| Crystal | Symmetry | Theory | Result |
|---|---|---|---|
| Co7Ge | Fm-3m | BEEF-vdW | cell volume (Z = 4) 360.4 Å³ |
| InMg2Ba | P4/nmm, #129 | r2SCAN | unit cell volume (8 atoms) 263.3 Å³ |
| SiGeC2 | P3m1, #156 | GFN1-xTB (tight binding) | unit cell volume 188.6 Å³; number of formula units Z 4; volume per atom 11.79 Å³ |
| CuSc3Mg3Ge2 | P-62m, #189 | PBEsol | conventional cell volume 167.2 Å³; number of atoms in the cell 9; volume per atom 18.58 Å³ |
| Os4PoTe7 | R3, #146 | r2SCAN+rVV10 | cell volume V (hexagonal axes) 806.4 Å³; number of atoms in the cell 36 |
| SrNbB4 | Cmmm | r2SCAN | cell volume (12 atoms) 134.3 Å³ |
| Ni4B3 | Pnma | r2SCAN | volume of the unit cell 229.9 Å³; number of atoms in the cell 28; volume per atom 8.210 Å³ |
| AgRhSr2N | P4/mmm, #123 | r2SCAN+SOC | volume of the conventional unit cell 111.0 Å³; number of atoms in the cell 5 |
| ZnTiSc2O | P4/mmm, #123 | r2SCAN | volume of the unit cell 77.65 Å³; number of atoms in the cell 5 |
| SrBaAsI | P6_3mc, #186 | r2SCAN | unit cell volume 314.3 Å³; number of formula units Z 2; volume per atom 39.29 Å³ |
| Fe2MgF6 | P1, #1 | r2SCAN+U | volume of the conventional unit cell 211.1 Å³; number of formula units Z 2 |
| RuTi2O | P2_1/m, #11 | r2SCAN | cell volume V 1021 Å³; number of atoms in the cell 80 |
| GaVRu2 | I4/mmm, #139 | r2SCAN | conventional cell volume 426.6 Å³; number of formula units Z 8; volume per atom 13.33 Å³ |
| GaAlIn2S6 | R3, #146 | MACE-MPA-0 (machine-learned potential) | volume of the unit cell (hexagonal axes) 611.3 Å³; number of formula units Z 3 |
| CuSn3O4 | Amm2, #38 | LDA | unit cell volume (16 atoms) 262.8 Å³; volume per atom 16.42 Å³ |
| GaScO3 | R-3, #148 | PBE | unit-cell volume (hexagonal axes, Z = 6) 330.7 Å³ |